hexagonal KGe2V3O9 in P6_3/mmc by r2SCAN+U shifted to the HSE06 gap => refractive index extrapolated to infinite wavelength 1.85, clamped-ion dielectric permittivity ε(∞) 3.41, optical constant n at 589 nm 1.91, zero-frequency electronic birefringence Δn(0) 0.187, birefringence Δn at 589 nm 0.253, νd 14
triclinic Mg3Mn3O4(BO3)2 in P1 by r2SCAN+U shifted to the HSE06 gap => refractive index extrapolated to infinite wavelength 1.92, clamped-ion dielectric permittivity ε(∞) 3.70, optical constant n at 589 nm 2.08, zero-frequency electronic birefringence Δn(0) 0.141, birefringence Δn at 589 nm 0.265, direct-transition absorption onset at α = 1 × 10⁴ cm⁻¹ 2.07 eV; vs experimental value: Mg3Mn3O4(BO3)2 (pinakiolite, C2/m): refractive index 2.05 (single crystal, at 589 nm, middle principal value, natural mineral)
tetragonal HgZnTe2 in I-42d by r2SCAN shifted to the HSE06 gap + spin-orbit coupling => refractive index extrapolated to infinite wavelength 3.15, clamped-ion dielectric permittivity ε(∞) 9.90, optical constant n at 589 nm 3.59, zero-frequency electronic birefringence Δn(0) 0.046, birefringence Δn at 589 nm 0.048, direct-transition absorption onset at α = 1 × 10⁴ cm⁻¹ 0.80 eV
monoclinic RbS2IO8 in C2/m by r2SCAN shifted to the HSE06 gap => refractive index extrapolated to infinite wavelength 1.71, clamped-ion dielectric permittivity ε(∞) 2.93, optical constant n at 589 nm 1.75, zero-frequency electronic birefringence Δn(0) 0.311, birefringence Δn at 589 nm 0.354, νd 23
rhombohedral CaIn2SnO6 in R3 by r2SCAN shifted to the HSE06 gap => refractive index extrapolated to infinite wavelength 1.94, clamped-ion dielectric permittivity ε(∞) 3.77, optical constant n at 589 nm 1.99, zero-frequency electronic birefringence Δn(0) 0.037, birefringence Δn at 589 nm 0.038, νd 27
FeCrO4F in C2/c by r2SCAN+U shifted to the HSE06 gap => refractive index extrapolated to infinite wavelength 2.18, clamped-ion dielectric permittivity ε(∞) 4.77, optical constant n at 589 nm 2.33, zero-frequency electronic birefringence Δn(0) 0.163, birefringence Δn at 589 nm 0.213, νd 9.7
rhombohedral Na6UO6 in R-3 by r2SCAN shifted to the HSE06 gap => refractive index extrapolated to infinite wavelength 1.73, clamped-ion dielectric permittivity ε(∞) 2.98, optical constant n at 589 nm 1.76, zero-frequency electronic birefringence Δn(0) 0.016, birefringence Δn at 589 nm 0.017, νd 29
tetragonal BaScSe2F in P4/mmm by r2SCAN shifted to the HSE06 gap => refractive index extrapolated to infinite wavelength 2.41, clamped-ion dielectric permittivity ε(∞) 5.82, optical constant n at 589 nm 2.70, zero-frequency electronic birefringence Δn(0) 0.439, birefringence Δn at 589 nm 0.722, direct-transition absorption onset at α = 1 × 10⁴ cm⁻¹ 2.23 eV
rhombohedral Na6TiI8 in R-3m by r2SCAN+U+rVV10 shifted to the HSE06 gap => refractive index extrapolated to infinite wavelength 1.87, clamped-ion dielectric permittivity ε(∞) 3.51, optical constant n at 589 nm 1.92, νd 24, direct-transition absorption onset at α = 1 × 10⁴ cm⁻¹ 4.23 eV, calculated absorption edge offset above Eg 1.44 eV
trigonal BaHg2F6 in P-31m by r2SCAN shifted to the HSE06 gap => refractive index extrapolated to infinite wavelength 1.57, clamped-ion dielectric permittivity ε(∞) 2.45, optical constant n at 589 nm 1.58, zero-frequency electronic birefringence Δn(0) 0.032, birefringence Δn at 589 nm 0.035, νd 45
trigonal InSBr in P3m1 by r2SCAN+rVV10 shifted to the HSE06 gap => refractive index extrapolated to infinite wavelength 2.27, clamped-ion dielectric permittivity ε(∞) 5.17, optical constant n at 589 nm 2.38, zero-frequency electronic birefringence Δn(0) 0.082, birefringence Δn at 589 nm 0.087, νd 15
Cs2LiPS4 in Fddd by r2SCAN+rVV10 shifted to the HSE06 gap => refractive index extrapolated to infinite wavelength 1.92, clamped-ion dielectric permittivity ε(∞) 3.68, optical constant n at 589 nm 1.97, zero-frequency electronic birefringence Δn(0) 0.029, birefringence Δn at 589 nm 0.032, νd 25
triclinic Dy2Cu(SO4)2(TeO3)2 in P-1 by r2SCAN shifted to the HSE06 gap => refractive index extrapolated to infinite wavelength 1.77, clamped-ion dielectric permittivity ε(∞) 3.15, optical constant n at 589 nm 1.79, zero-frequency electronic birefringence Δn(0) 0.085, birefringence Δn at 589 nm 0.093, νd 56
triclinic C11H18N6 in P-1 by r2SCAN+rVV10 shifted to the HSE06 gap => refractive index extrapolated to infinite wavelength 1.68, clamped-ion dielectric permittivity ε(∞) 2.83, optical constant n at 589 nm 1.70, zero-frequency electronic birefringence Δn(0) 0.111, birefringence Δn at 589 nm 0.119, νd 48
Ca2FeN2 in C2/m by r2SCAN shifted to the HSE06 gap => refractive index extrapolated to infinite wavelength 2.70, clamped-ion dielectric permittivity ε(∞) 7.30, optical constant n at 589 nm 3.43, zero-frequency electronic birefringence Δn(0) 0.300, birefringence Δn at 589 nm 0.285, direct-transition absorption onset at α = 1 × 10⁴ cm⁻¹ 1.77 eV
orthorhombic CdZnTiO4 in Cmcm by r2SCAN shifted to the HSE06 gap => refractive index extrapolated to infinite wavelength 1.99, clamped-ion dielectric permittivity ε(∞) 3.95, optical constant n at 589 nm 2.03, zero-frequency electronic birefringence Δn(0) 0.086, birefringence Δn at 589 nm 0.090, νd 32
C7H15B10CoS2 in P-1 by r2SCAN+rVV10 shifted to the HSE06 gap => refractive index extrapolated to infinite wavelength 1.91, clamped-ion dielectric permittivity ε(∞) 3.66, optical constant n at 589 nm 2.01, zero-frequency electronic birefringence Δn(0) 0.156, birefringence Δn at 589 nm 0.243, direct-transition absorption onset at α = 1 × 10⁴ cm⁻¹ 2.68 eV
NaMnScF6 in P42nm by r2SCAN+U shifted to the HSE06 gap => refractive index extrapolated to infinite wavelength 1.46, clamped-ion dielectric permittivity ε(∞) 2.13, optical constant n at 589 nm 1.47, zero-frequency electronic birefringence Δn(0) 0.024, birefringence Δn at 589 nm 0.025, νd 70
tetragonal Na2SrEuF8 in I-4m2 by r2SCAN shifted to the HSE06 gap => refractive index extrapolated to infinite wavelength 2.20, clamped-ion dielectric permittivity ε(∞) 4.85, optical constant n at 589 nm 1.38, zero-frequency electronic birefringence Δn(0) 0.373, birefringence Δn at 589 nm 0.307, direct-transition absorption onset at α = 1 × 10⁴ cm⁻¹ 0.79 eV
rhombohedral LuI3 in R-3 by r2SCAN+rVV10 shifted to the HSE06 gap => refractive index extrapolated to infinite wavelength 2.11, clamped-ion dielectric permittivity ε(∞) 4.44, optical constant n at 589 nm 2.19, zero-frequency electronic birefringence Δn(0) 0.032, birefringence Δn at 589 nm 0.041, νd 18
monoclinic Cs3K2AgCl6 in C2/m by r2SCAN+rVV10 shifted to the HSE06 gap => refractive index extrapolated to infinite wavelength 1.63, clamped-ion dielectric permittivity ε(∞) 2.67, optical constant n at 589 nm 1.65, zero-frequency electronic birefringence Δn(0) 0.005, birefringence Δn at 589 nm 0.005, νd 46
monoclinic SrCaCrNbO6 in Pc by r2SCAN+U shifted to the HSE06 gap => refractive index extrapolated to infinite wavelength 2.15, clamped-ion dielectric permittivity ε(∞) 4.63, optical constant n at 589 nm 2.22, zero-frequency electronic birefringence Δn(0) 0.007, birefringence Δn at 589 nm 0.007, νd 24
tetragonal Na5CuO2Te in P4/mmm by r2SCAN shifted to the HSE06 gap => refractive index extrapolated to infinite wavelength 1.88, clamped-ion dielectric permittivity ε(∞) 3.55, optical constant n at 589 nm 1.98, zero-frequency electronic birefringence Δn(0) 0.035, birefringence Δn at 589 nm 0.039, νd 12
rhombohedral Tl3NpSb3Se8 in R-3m by r2SCAN+rVV10 shifted to the HSE06 gap => refractive index extrapolated to infinite wavelength 3.81, clamped-ion dielectric permittivity ε(∞) 14.6, optical constant n at 589 nm 4.87, zero-frequency electronic birefringence Δn(0) 0.001, birefringence Δn at 589 nm 0.346, direct-transition absorption onset at α = 1 × 10⁴ cm⁻¹ 1.06 eV